First-principles data

Within DFT (PBE), GdTe (Pm-3m) is found to have a net magnetic moment of 7.7 μB/formula unit.
TlCaPO4·6H2O (Pmn21, no. 31) was studied in r2SCAN+rVV10, where its total magnetic moment per formula unit equals 0.00 μB.